Computed values

Crystal  Space group  Functional  Result  lab value
wurtzite MgSe  -  DFT (PBEsol)  cell length a 4.219 Å; unit-cell parameter c 6.782 Å; density 3.280 g/cm^3; average nearest-neighbor distance 2.569 Å; shortest Se–X distance (X in the first shell) 2.569 Å; longest Se bond length in the first coordination shell 2.576 Å  a = 4.145, c = 6.723 Å (hexagonal); MgSe (phase not stated): density 4.21 g/cm³
MgZnSe2  P3m1  DFT (PBEsol)  cell length a 4.081 Å; unit-cell parameter c 6.707 Å; density 4.251 g/cm^3; average nearest-neighbor distance 2.472 Å  -